Computed values

r2SCAN+rVV10 run on YSiTe3 [R-3] finished: E_f = -0.9 eV atom⁻¹